{"formula": "BaHfGe2O7", "sg": "C2", "xc": "r²SCAN", "elastic stiffness C44 [GPa]": 81.7, "elastic stiffness C55 [GPa]": 76.7, "elastic stiffness C66 [GPa]": 43.7, "elastic stiffness C15 [GPa]": -1.6, "elastic stiffness C25 [GPa]": 39.1, "elastic stiffness C35 [GPa]": 20.3}
{"formula": "C4H8K2N4NiO10", "sg": "P21/c", "xc": "r2SCAN+U+rVV10", "elastic stiffness C46 [GPa]": -4.7}
{"formula": "SiSe2F5", "sg": "C2/m, no. 12", "xc": "r2SCAN+rVV10", "elastic stiffness C11 [GPa]": 41.6, "elastic stiffness C12 [GPa]": 21.8, "elastic stiffness C13 [GPa]": 30.8, "elastic stiffness C22 [GPa]": 198, "elastic stiffness C23 [GPa]": 18.5, "elastic stiffness C33 [GPa]": 37.1}
{"formula": "Pd6AuSn", "sg": "C2/m", "xc": "r²SCAN", "elastic stiffness C11 [GPa]": 236, "elastic stiffness C12 [GPa]": 160, "elastic stiffness C13 [GPa]": 128, "elastic stiffness C22 [GPa]": 205, "elastic stiffness C23 [GPa]": 145, "elastic stiffness C33 [GPa]": 247}